Computed values

With PBEsol, we obtain for BeS (space group P4<sub>2</sub>/mnm, tetragonal) a volume of the unit cell of 118.8 Å³, a number of formula units Z of 4 and a volume per atom of 14.85 Å³.

Calculations on half-Heusler ErNiBi (space group F-43m) with MACE-MPA-0 (machine-learned potential) yield a volume of the unit cell (12 atoms) of 269.9 Å³.

Calculations on LuSbO<sub>4</sub> (space group C2/c, monoclinic) with r²SCAN+rVV10 yield a volume of the unit cell of 284.4 Å³ and a number of atoms in the cell of 24.

Calculations on anatase-type ZrO2 (space group I41/amd) with MS-B86bl yield a volume of the unit cell of 174.8 Å³ and a number of atoms in the cell of 12.